Calculated properties

formula & space group & case & measured & functional & remark & result \\
\hline
In$_5$P$_3$S$_3$ & Pm & Zn$_{In}$ (next to 1 P and 3 S), 1 out of 15 & - & r2SCANh & doubtful & theoretical widest gap near the Fermi level 1.146 eV \\
Ag$_2$HfCl$_6$ & - & neutral V$_{Hf}$ in a sheet, calculated in a cell of 36 atoms & - & HSE06 & - & theoretical widest gap near the Fermi level 2.484 eV; theoretical gap between filled and empty levels 0.321 eV; net spin moment of the cell 4 μB; largest spin moment on one atom 0.346 μB \\
cinnabar-type mercury selenide & - & - & HgSe (F-43m): band gap = 0.0 eV (zero-gap material) & HSE06 & - & theoretical widest gap near the Fermi level 1.474 eV; theoretical gap between filled and empty levels 1.474 eV \\
2H-gallium(II) sulfide & - & Sc$_{Ga}$, 1 out of 16 & undoped GaS (P63/mmc): band gap = 2.5 eV & B3PW91 & - & theoretical widest gap near the Fermi level 2.592 eV; theoretical gap between filled and empty levels 2.592 eV \\
ordered In$_{0.5}$Ga$_{0.5}$S$_{0.125}$Se$_{0.875}$ & Cm & - & - & SG4 & - & theoretical widest gap near the Fermi level 0.537 eV; theoretical gap between filled and empty levels 0.537 eV \\
Na$_4$AuCoO$_5$ & Cmcm & neutral V$_{Na}$ (4-fold site), calculated in a cell of 44 atoms & - & DSH & - & theoretical widest gap near the Fermi level 3.609 eV; theoretical gap between filled and empty levels 0.728 eV; net spin moment of the cell 17 μB; largest spin moment on one atom 3.243 μB \\
ScCu$_4$In$_3$O$_8$ & P2/m & - & - & DSH & - & theoretical widest gap near the Fermi level 2.705 eV; theoretical gap between filled and empty levels 2.705 eV \\
MgCd6Te7 & Imm2 & neutral Mg interstitial, 28-atom cell & - & HSE06 & - & theoretical widest gap near the Fermi level 0.866 eV; theoretical gap between filled and empty levels 0.866 eV \\